{"formula": "HfTi2C3", "sg": "C2/m", "xc": "SevenNet-l3i5 (machine-learned potential)", "volume of the unit cell (Z = 4) [Å³]": 264.7}
{"formula": "Fe5Pd", "sg": "P2/m", "xc": "r2SCAN+rVV10", "volume of the unit cell (Z = 1) [Å³]": 74.31, "volume per atom [Å³]": 12.39}
{"formula": "trigonal Zr2Nb4C3N3", "sg": "No. 156", "xc": "SevenNet-0 (machine-learned potential)", "volume of the unit cell (12 atoms) [Å³]": 139.8}
{"formula": "orthorhombic Ta3Nb5Pt2", "sg": "No. 38", "xc": "PBEsol", "volume of the unit cell [Å³]": 339.9, "number of formula units Z": 2}
{"formula": "trigonal AgAsSe", "sg": "No. 164", "xc": "PET-MAD-S 1.6 (machine-learned potential)", "volume of the unit cell (6 atoms) [Å³]": 156.2}
{"formula": "rhombohedral Ge5C3", "sg": "No. 160", "xc": "PBEsol", "volume of the unit cell (hexagonal axes, 24 atoms) [Å³]": 358.0}
{"formula": "cubic CuGaGe", "sg": "No. 216", "xc": "PET-MAD-S 1.6 (machine-learned potential)", "volume of the unit cell [Å³]": 195.5, "number of formula units Z": 4}
{"formula": "tetragonal CaPtGa5", "sg": "No. 123", "xc": "r²SCAN", "volume of the unit cell [Å³]": 129.7, "number of formula units Z": 1}
{"formula": "Rb24Pb7GeF48", "sg": "P1", "xc": "r²SCAN", "volume of the unit cell [Å³]": 1616, "number of formula units Z": 1, "volume per atom [Å³]": 20.20}
{"formula": "TaMo5", "sg": "P2/m", "xc": "MACE-MPA-0 (machine-learned potential)", "volume of the unit cell [Å³]": 96.45, "number of atoms in the cell": 6}
{"formula": "Ba2S3", "sg": "I41md", "xc": "r²SCAN", "volume of the unit cell (20 atoms) [Å³]": 592.9}
{"formula": "Na2Gd2Ti3O10", "sg": "I4/mmm", "xc": "PBE+U", "volume of the unit cell [Å³]": 420.9, "number of atoms in the cell": 34}